Calculated properties

When BiFeVO5 (P-1) is calculated with r2SCAN+U, the unsigned on-site spin magnetic moment (Fe, w/ SOC) is 3.42 Bohr magnetons.